| crystal | space group | functional | total magnetic moment per formula unit [μB] |
|---|---|---|---|
| PtNi2 | Cmcm, orthorhombic | PBEsol | 1.74 |
| LiAg4Cd7In4Se15I | P1, triclinic | HSEsol | 0.00 |